Computed values

formula, space group, functional, remark, result
TiCuPtAl, P4mm, SevenNet-l3i5 (machine-learned potential), -, unit cell volume (Z = 1) 58.94 Å³
orthorhombic Ni3S, "Cmcm, No. 63", HSE06, -, volume of the conventional unit cell (Z = 4) 186.7 Å³
tetragonal YSi2TaO8, "I-4m2, No. 119", r²SCAN+D3(BJ), -, volume of the conventional unit cell (Z = 2) 262.5 Å³
triclinic HfAu4Zn, "P-1, No. 2", PBEsol, -, unit cell volume (Z = 1) 102.3 Å³
monoclinic Cs3Tl5, "C2/c, No. 15", r²SCAN+rVV10, -, volume of the unit cell 1355 Å³; number of atoms in the cell 32
orthorhombic ScIn2S4, "Imma, No. 74", r²SCAN, -, cell volume V (Z = 4) 653.5 Å³; volume per atom 23.34 Å³
tetragonal Ta2Co3Ni3Al4, "I4/mmm, No. 139", PBEsol, -, volume of the unit cell (24 atoms) 293.2 Å³
orthorhombic Mg8Ir2Sn, "Immm, No. 71", r²SCAN, -, cell volume V (22 atoms) 418.9 Å³
Sr2SiO4, P21/m, PBEsol, -, unit cell volume 204.3 Å³; number of atoms in the cell 14; volume per atom 14.59 Å³
tetragonal VCrFe, "P4/nmm, No. 129", LAK, doubtful, unit cell volume 76.97 Å³; number of formula units Z 2
TiOsPb, Cmcm, PET-OMat-S (machine-learned potential), -, unit cell volume (Z = 4) 216.8 Å³
orthorhombic BaAg3Se3, "Cmcm, No. 63", r²SCAN+rVV10, -, unit-cell volume 726.6 Å³; number of formula units Z 4
Ag12ZnSn3, P4/mmm, r²SCAN, -, unit cell volume 292.2 Å³; number of formula units Z 1
rhombohedral TaNbCN, "R3m, No. 160", PET-MAD-S 1.6 (machine-learned potential), -, "unit cell volume (hexagonal axes, Z = 3) 133.5 Å³"
triclinic CuAg3Nb4O12, "P1, No. 1", PBEsol, -, cell volume V (Z = 1) 233.6 Å³; volume per atom 11.68 Å³
tetragonal YCoIn5, "P4/mmm, No. 123", r²SCAN, -, unit-cell volume 153.9 Å³; number of atoms in the cell 7; volume per atom 21.99 Å³
GaP, R-3m, PBE, -, cell volume V (hexagonal axes) 257.1 Å³; number of atoms in the cell 12; volume per atom 21.42 Å³
tetragonal Sr5Bi2OSe, "P4/mmm, No. 123", SG4, -, unit cell volume (9 atoms) 282.3 Å³
Ga2BP3, P3m1, PET-OMat-S (machine-learned potential), -, volume of the conventional unit cell 106.0 Å³; number of atoms in the cell 6
tetragonal LaCoPdP2, "P4/nmm, No. 129", r²SCAN+rVV10, -, volume of the unit cell 161.0 Å³; number of atoms in the cell 10
L21 ThAu2In, -, PBEsol, -, unit-cell volume (16 atoms) 353.8 Å³
tetragonal CaIrSi3, "I4mm, No. 107", AM05, -, unit cell volume 170.4 Å³; number of atoms in the cell 10
hexagonal niobium diselenide, "P63/mmc, No. 194", LDA, -, unit cell volume (Z = 2) 119.7 Å³
hexagonal CaHgPb, "P63mc, No. 186", r²SCAN, -, cell volume (6 atoms) 167.3 Å³
CuAu-ordered GaSb0.5As0.5, -, LDA, -, unit cell volume 99.78 Å³; number of atoms in the cell 4
rhombohedral ZnIn4N4S, "R3m, No. 160", r²SCAN+rVV10, -, volume of the unit cell (hexagonal axes) 484.5 Å³; number of formula units Z 3
tetragonal Y2PtAl, "P4/mmm, No. 123", MACE-MPA-0 (machine-learned potential), -, cell volume (4 atoms) 90.68 Å³
monoclinic MgMo3O6, "C2, No. 5", r²SCAN+U, -, unit cell volume 456.4 Å³; number of atoms in the cell 40
Mg2Zn3S4Te, R3m, r²SCAN, -, cell volume (hexagonal axes) 677.8 Å³; number of formula units Z 3
Sc2InAlN4, P3m1, PET-OMAD-S (machine-learned potential), -, cell volume 108.0 Å³; number of formula units Z 1; volume per atom 13.50 Å³
orthorhombic GaAl4As5, "Cmc21, No. 36", r²SCAN+rVV10, -, volume of the conventional unit cell 1814 Å³; number of formula units Z 8; volume per atom 22.68 Å³
triclinic Cr4Si3, "P-1, No. 2", r²SCAN, -, volume of the conventional unit cell 950.2 Å³; number of atoms in the cell 77; volume per atom 12.34 Å³